- Ca2PdAu6 intermetallic in P-3m1, trigonal: DFT (r2SCAN) elastic constant (C11) 146 GPa, elastic constant (C12) 83.1 GPa, elastic constant (C13) 83.6 GPa, elastic constant (C33) 131 GPa, elastic constant (C44) 9.9 GPa, elastic constant (C14) 7.2 GPa
- HfTeSe4 in C2/m, monoclinic: rev-vdW-DF2 hole mass (harmonic mean over directions) 0.147 m_e, shear modulus (Hill average) 21.33 GPa, Young's modulus (Hill average) 52.23 GPa, Poisson's ratio (Hill average) 0.225
- gadolinium manganese oxide GdMnO3 in Pnma, orthorhombic, T/K = 300: r²SCAN+U median free path (heat carriers) 37 nm, median speed (heat carriers) 2.8 km/s, median lifetime (heat carriers) 12 ps
- lanthanum gold germanide LaAu2Ge2 in I4/mmm, tetragonal, silver incorporated on the gold sublattice, sublattice concentration 1/10: hybrid DFT (HSE06) density of states within about 0.4 eV of the Fermi level 0.223 states/eV per atom
- Ge4SeS3 in P-1, triclinic: r²SCAN+rVV10 and r²SCAN hole Frohlich coupling 0.773, hole polaron binding 26 meV, hole polaron mass 1.2 m_e, mean longitudinal polar phonon 33 meV
- Fe2NiZn intermetallic in P4mm, tetragonal: r²SCAN+SOC spin magnetisation 1.48 T
- YCu5(10-10) on top of calcium hexafluoroplatinate (01-12): r²SCAN+rVV10 shortest distance across 1.93 Å, interface dipole -1.92 eV
- BaZnPb in P63/mmc: DFT (r2SCAN) plasma frequency 1.29 eV, rms Fermi velocity 3.88 ×10⁵ m/s, resistivity times mean free path 140 ×10⁻¹⁶ Ω m², lowest plasma frequency 0.68 eV, highest plasma frequency 1.50 eV, resistivity times mean free path along best axis 110 ×10⁻¹⁶ Ω m²